First-principles data

Q: What does r2SCAN give for GaGdF6 (Fm-3m, No. 225)?
A: The volume of the conventional unit cell is 553.0 Å³ and the number of atoms in the cell is 32.